Q: What does r²SCAN give for the (02-21) face of BH6Li2N (R-3, No. 148) (H-terminated, with 2 H beneath)?
A: The theoretical surface bandgap Eg is 4.08 eV.

Q: What does r2SCAN+rVV10 give for the (10-10) face of SSe2Sr3 (P-3m1, No. 164) (terminated by Se (out of SrSe), with Sr (out of SrSe) and SrS beneath)?
A: The theoretical surface bandgap Eg is 1.15 eV.

Q: What does r2SCAN+rVV10 give for the (100) face of Cd4MgTe5 (I-4m2, No. 119) (Cd4MgTe5-terminated, with Cd4MgTe5 beneath)?
A: The theoretical surface bandgap Eg is 1.47 eV.

Task: estimate the r2SCAN+U result for the (001) surface of Sr2MoO4 (Pbca) (ending in half a plane of O over O, Sr2Mo, O, 2 O and O).
Answer: theoretical surface bandgap Eg 1.15 eV